First-principles data

With r²SCAN, we obtain for AgSbF6 [Fm-3m] a bulk elastic modulus of 31 GPa. With GGA-PBEsol, we obtain for AuIn2Sn [P-3m1] a bulk elastic modulus of 63 GPa.